First-principles data

We ran RPA, on RPBE's structures on an orthorhombic PtGe(011) slab (sites: 1) and found that its H adsorption energy (RPA) is -0.22 eV, its adsorption energy of CO in the random phase approximation is -0.35 eV and its atomic hydrogen adsorption energy minus CO adsorption energy within the random-phase approximation (RPA) is 0.13 eV.

We ran DFT-r2SCAN on the (10-14) surface of PrPaC2 [R-3m] and found that its work function Φ is 2.82 eV.

We ran GFN1-xTB (tight binding) on BN [F-43m] ((111)-plane biaxial strain: -2%) and found that its strain energy is 16.19 meV/atom and its direction-averaged in-plane stress σip (positive for tension) is -22.95 GPa.

When FeSbO4 [I-4m2] is calculated with r2SCAN+U, the V/N is 12.4 Å3/atom.

We ran sX-LDA on a thin film exposing the (100) face of Cs3Rb2I5 (approx. thickness: 8 Å, orientation: {211} (parent cubic basis), substitution: K for outermost Cs) and found that its valence band maximum below the vacuum level is 5.65 eV.

When SrNiRhAs2 [P4/nmm] is calculated with DFT-r2SCAN, the ωp is 3.61 eV, the root mean square (RMS) electron velocity on the Fermi surface is 3.58 ×10⁵ m/s, the ρ·λ is 15.5 ×10⁻¹⁶ Ω m², the ωp,min is 2.54 eV, the largest principal plasma frequency is 4.04 eV and the ρ × λ (best axis) is 12.1 ×10⁻¹⁶ Ω m².

When Ti7VN8 [Fm-3m] is calculated with DFT-r2SCAN, the ωp is 4.90 eV, the root mean square (RMS) electron velocity on the Fermi surface is 5.01 ×10⁵ m/s, the ρ·λ is 10.9 ×10⁻¹⁶ Ω m² and the spin polarisation of the current is -50 %.

When C2/m As2Te3(001) on I41/amd TiO2(112) is calculated with r2SCAN+rVV10 with HSE06 band edges, the valence band offset of As2Te3 with respect to TiO2 is 3.27 eV and the conduction band offset of As2Te3 with respect to TiO2 is 0.341 eV.

We ran r2SCAN+U on Ni2PdF6 [P-31m] (T = 600 K) and found that its κ_lat (a axis) is 4.8 W/(m·K), its lattice thermal conductivity κl in the b direction is 4.8 W/(m·K) and its κ_lat (c axis) is 3.9 W/(m·K).

We ran PET-OMat-S+D3(BJ) (machine-learned potential) on CSe2 [P4_2/mnm] and found that its V/N is 30.0 Å3/atom.

We ran SCAN on Ba2IrGaN [P4/mmm] and found that its formation energy from the elements is -0.51 eV/atom.

We ran DFT-r2SCAN on AgCu2IrCl8 [P-1] and found that its net magnetic moment μ is 0.00 μB per atom.

We ran r2SCAN+rVV10 on Sc2SbP [P63/mmc] and found that its bulk modulus K is 87 GPa.

We ran r2SCAN+U on Rb2PuCl5 [Pnma] and found that its net magnetic moment μ is 0.62 μB per atom.

When YAlSi [Cmcm] is calculated with DFT-r2SCAN, the bulk modulus K is 94 GPa.

We ran rVV10 on dehydroxylated pyrophyllite (Al2Si4O11) [P-1] (+1.5% uniaxial strain along [010]) and found that its calculated Eg^dir is 3.887 eV.